DFT results

| compound | symmetry | theory | conventional cell volume (32 atoms) [Å³] |
|---|---|---|---|
| Cu7Al | Fm-3m | PET-OMAD-S (machine-learned potential) | 373.5 |